Simulation summary

r2SCAN predicts that RbCdYBr6 (P312) has a unit-cell volume of 343.0 Å³, a number of formula units Z of 1 and a volume per atom of 38.11 Å³. PBEsol gives KLaTi2O6 (Pmm2) a unit cell volume (10 atoms) of 117.9 Å³. PET-MAD-S 1.6 (machine-learned potential) predicts that Al2InN3 (P-3m1) has a cell volume (Z = 1) of 58.03 Å³ and a volume per atom of 9.671 Å³. PBEsol predicts that CrCs₂O₄ (Pnma) has a conventional cell volume of 579.9 Å³ and a number of atoms in the cell of 28. PET-MAD-S 1.6 (machine-learned potential) predicts that AgY₅SeS₃ (Cm) has a volume of the unit cell of 455.5 Å³ and a number of atoms in the cell of 20. optB86b-vdW predicts that Zn₃CdO₄ (P4̄m2) has a unit-cell volume of 104.6 Å³ and a number of formula units Z of 1. PBEsol gives SnCu₄GeTe₆ (Cm) a cell volume V (24 atoms) of 649.1 Å³ and a volume per atom of 27.04 Å³. PBEsol gives RuVTa₆ (I4/mmm) a cell volume V (Z = 2) of 262.9 Å³. LDA gives HfPbO₂S (P4/mmm) a cell volume V of 82.72 Å³ and a number of formula units Z of 1. PET-MAD-S 1.6 (machine-learned potential) gives InLaOSe₂ (P4/nmm) a cell volume V (10 atoms) of 229.4 Å³. r2SCAN predicts that NbRuAs (P63mc) has a conventional cell volume of 97.32 Å³, a number of atoms in the cell of 6 and a volume per atom of 16.22 Å³. r2SCAN predicts that InGe (I4̄m2) has a volume of the unit cell of 90.40 Å³ and a number of atoms in the cell of 4.